## orthorhombic In2B2N3Sb (Imm2, no. 44)
PBEsol results
unit cell volume: 292.3 Å³
number of formula units Z: 2

## trigonal CdZn7S6Se2 (P3m1, no. 156)
Stillinger-Weber (force field) results
cell volume: 339.1 Å³
number of atoms in the cell: 16

## orthorhombic CdGa2O4 (Cmcm, no. 63)
r2SCAN results
unit cell volume (28 atoms): 287.6 Å³

## BaMgTiSe4 (P4/nbm)
PBEsol results
conventional cell volume (14 atoms): 422.1 Å³

## triclinic MgRu30Zn4Si (P-1, no. 2)
r2SCAN results
volume of the unit cell: 977.0 Å³
number of atoms in the cell: 72

## orthorhombic VNiIrPt (Pmmm, no. 47)
r2SCAN+rVV10 results
volume of the unit cell (Z = 1): 52.49 Å³
volume per atom: 13.12 Å³

## monoclinic TiTaNbO6 (C2/m, no. 12)
SevenNet-0 (machine-learned potential) results
cell volume V: 425.2 Å³
number of formula units Z: 4

## Na2PbHfSi2O8 (P-3m1)
HSE06 results
cell volume (14 atoms): 178.5 Å³
volume per atom: 12.75 Å³

## cubic PdCu7 (Fm-3m, no. 225)
GFN1-xTB (tight binding) results
cell volume (Z = 4): 445.6 Å³

## monoclinic Na2Be4O5 (Cm, no. 8)
r2SCAN results
volume of the unit cell (22 atoms): 216.3 Å³
volume per atom: 9.830 Å³

## orthorhombic VWN2 (Pmm2, no. 25)
r2SCAN results
unit cell volume (4 atoms): 37.74 Å³
volume per atom: 9.434 Å³

## Hf4FeN2 (Cmcm)
r2SCAN results
volume of the conventional unit cell (28 atoms): 404.9 Å³

## orthorhombic In3AlAs2Sb2 (Cmm2, no. 35)
HISS+SOC results
unit cell volume (16 atoms): 473.0 Å³
volume per atom: 29.56 Å³

## cubic MgCd3 (Pm-3m, no. 221)
vdW-DF3-opt2 results
unit cell volume: 83.61 Å³
number of formula units Z: 1
volume per atom: 20.90 Å³

## Co (I4/mmm)
PET-OMat-S (machine-learned potential) results
unit-cell volume: 22.03 Å³
number of atoms in the cell: 2

## Ta3B2 (P4/mbm)
r2SCAN results
volume of the conventional unit cell (Z = 2): 125.6 Å³